Simulation summary

Crystal, Space group, Functional, Volume [Å³ per atom]
RbPbCuCl5, "C2/c, no. 15", r²SCAN+U+rVV10, 30.3
Rh4ZnAl3, "I4/mmm, no. 139", DFT (r2SCAN), 13.2
Y2Sn, "P4/nmm, no. 129", PET-MAD-S 1.6 (machine-learned potential), 29.3
SrGa2N2, "R-3m, no. 166", DFT (r2SCAN), 14.4
RaAm(PO4)2, C2/c, DFT (r2SCAN), 13.3
TiTa4B6, "Cmmm, no. 65", DFT (r2SCAN), 10.5
Hf2S (dihafnium sulfide), "P63/mmc, no. 194", DFT (r2SCAN), 19.4
Tl2Pb2IrO6, "P-1, no. 2", DFT (r2SCAN), 18.2
Mg2Pt5Cu, "I4/mmm, no. 139", DFT (PBEsol), 14.6
Na10CaIn8TiS20, "P2/m, no. 10", hybrid DFT (HSE06), 21.1
Ti3NbFe6Sb4, Cmm2, DFT (r2SCAN), 15.6
HfTi4ZrN6, "P4/mmm, no. 123", DFT (PBEsol), 10.2
SrCoGe, "Pnma, no. 62", DFT (r2SCAN), 24.1
TiPd4Au, "Cmme, no. 67", DFT (r2SCAN), 15.3
Pb4CdTe5, C2/m, hybrid DFT (HSE06), 33.2
Ti2PdGe2, "C2/m, no. 12", DFT (r2SCAN), 16.0